First-principles data

[r²SCAN+U+rVV10] Fe7Ti5O18 (P1): magnetic moment per formula unit = 20.00 μB
[r²SCAN+rVV10] rhombohedral NbSe3Si (R-3): magnetic moment per formula unit = 0.00 μB
[r²SCAN] orthorhombic GeSi2Ti5 (Cmcm): magnetic moment per formula unit = 0.00 μB
[rSCAN] tetragonal strontium nickel tungstate (I4/m) (remark: other calculations of this phase find no net moment): magnetic moment per formula unit = 1.97 μB
[r²SCAN] orthorhombic nickel tantalate (Cmmm) (remark: not the ground state): magnetic moment per formula unit = 2.00 μB
[r²SCAN+U] La2NiInO6 (Pmn21) (remark: the magnetic order is undecided): magnetic moment per formula unit = 1.0 μB
[r²SCAN+rVV10] BiScO2Br2 (P4mm): magnetic moment per formula unit = 0.00 μB
[r²SCANh] Lu3AuTa12O36 (Pm): magnetic moment per formula unit = 0.00 μB
[r²SCAN] Ba3HgCrO6 (C2/c) (remark: another spin order may be lower): magnetic moment per formula unit = 1.99 μB
[r²SCAN] monoclinic N6Na3PuTh2 (C2/m): magnetic moment per formula unit = 1.00 μB
[r²SCAN] orthorhombic SnTi4Zn (Pmmn): magnetic moment per formula unit = 0.00 μB
[PBE+U] orthorhombic CoHfLiO4 (Imma): magnetic moment per formula unit = 0.00 μB